Simulation summary

Q: What does r²SCAN+rVV10 with HSE06 band edges give for antisite selenium on the cadmium sublattice in ZnCd2Se3 (Imm2)?
A: The ZPL energy for electron capture by the +1 charge state is 1.26 eV, the lattice reorganization energy λ (e⁻ capture, initial q = +1) is 0.47 eV, the avg. phonon energy (e⁻ capture at q = +1) is 19 meV, the S (Huang–Rhys, lower bound) for e⁻ capture at q = +1 is 24.9, the classical barrier for nonradiative electron capture in the +1 charge state is 0.34 eV and the emission peak energy for radiative electron capture in charge state +1 is 0.79 eV.

Q: What does r²SCAN give for AuPd2Mg5 (Pbam)?
A: The hyperbolic bandwidth is 0.00 eV and the ⟨ε2^inter⟩ (800–2500 nm) is 45.

Q: What does PBEsol give for chalcopyrite lithium gallium telluride?
A: The softest optical mode frequency at q = 0 (negative if unstable) is 41.83 1/cm, the average high-frequency dielectric constant is 7.577 and the zero-frequency electronic refractive index (directional average) is 2.753.

Q: What does HSE06 give for NbTiN2 (P4/mmm)?
A: The average volume per atom is 10 Å³ per atom.

Task: estimate the PET-OMAD-S (machine-learned potential) result for SnSi3 (P-3m1) (using the GeSi3 cell parameters).
Answer: softest optical mode frequency at q = 0 (negative if unstable) 12.02 1/cm

Task: estimate the PET-OMat-S (machine-learned potential) result for a (10-10)-oriented Zn3PdY3Ge2 surface (P-62m) (17.8 Å thick).
Answer: specific surface energy 1.2 J/m2

Task: estimate the r²SCAN+SOC result for valence-band holes in ZnSr2Ge2O7 (P-421m) (remark: The holes are so heavy that they may hop rather than move in bands, which the calculation assumes).
Answer: maximum S²σ/τ at 600 K 12 ×10¹⁰ W/(m K² s) and maximum S²σ/τ at 900 K 13 ×10¹⁰ W/(m K² s)

Task: estimate the r²SCAN result for Ca2AuZn3Ge4 (P-4m2).
Answer: DOS at the Fermi level (SOC included) 0.26 per eV per atom

Q: What does r²SCAN give for Ga2Co2La2C (C2/m)?
A: The average QTAIM atomic volume of La is 22.4 Å3, the average QTAIM atomic volume of Co is 15.4 Å3, the average QTAIM atomic volume of Ga is 21.1 Å3 and the average QTAIM atomic volume of C is 13.3 Å3.

Task: estimate the r²SCAN+U result for Cu3LaTl2F12 (P-1).
Answer: closest Cu–F contact distance 1.89 angstrom, closest La–F contact distance 2.50 angstrom and closest Tl–F contact distance 2.57 angstrom

Task: estimate the r²SCAN result for PdAu2Al6 (Immm).
Answer: DOS at the Fermi level (SOC included) 0.32 per eV per atom

Task: estimate the r²SCAN result for PtLuP (P-6m2).
Answer: modulus of rigidity (G) 48.2 GPa, elastic modulus 130 GPa, Poisson's ratio 0.35, density ρ 12.2 g/cm³, B 134 GPa and elastic anisotropy (universal index) 0.61